Within SevenNet-l3i5 (machine-learned potential), Zn₄SSeTe₂ in P4/mmm is found to have a unit cell volume of 170.8 Å³ and a number of formula units Z of 1.

Within SevenNet-0+D3(BJ) (machine-learned potential), ordered SnS₁.₅Se₀.₅ in P2₁/m is found to have a volume of the conventional unit cell of 281.3 Å³ and a number of atoms in the cell of 12.

Within DFT-PBEsol, ordered Hf₀.₂₅Zr₀.₅Ti₀.₂₅N in Pmm2 is found to have a volume of the conventional unit cell (8 atoms) of 89.10 Å³ and a volume per atom of 11.14 Å³.

Sr₄AsSbBr₂ in P2/m was studied in PET-OMat-S (machine-learned potential), where its cell volume (8 atoms) equals 287.8 Å³.